{"compound": "NpLi5N4", "space_group": "Immm", "system": "237Np Mössbauer parameters", "method": "r²SCAN", "δ(Np) relative to NpAl2 [mm/s]": -67}
{"compound": "NpK2S4", "space_group": "I4/mmm", "system": "237Np Mössbauer parameters", "method": "r²SCAN+rVV10", "δ(Np) relative to NpAl2 [mm/s]": -35}
{"compound": "MnNpBr5", "space_group": "C2/c", "system": "237Np Mössbauer spectrum", "method": "r²SCAN", "δ(Np) relative to NpAl2 [mm/s]": 30}
{"compound": "PuNpK2S4", "space_group": "P2/m", "system": "237Np Mössbauer parameters", "method": "r²SCAN+rVV10", "δ(Np) relative to NpAl2 [mm/s]": 21}
{"compound": "DyNpPo4", "space_group": "Imm2", "system": "237Np Mössbauer spectrum", "method": "r²SCAN+rVV10", "δ(Np) relative to NpAl2 [mm/s]": 20}
{"compound": "MoNpBaO6", "space_group": "C2", "system": "237Np Mössbauer parameters", "method": "r²SCAN", "δ(Np) relative to NpAl2 [mm/s]": -51}
{"compound": "K4MnNp3Te8", "space_group": "R-3m", "system": "237Np Mössbauer spectrum", "method": "r²SCAN+rVV10", "δ(Np) relative to NpAl2 [mm/s]": 17}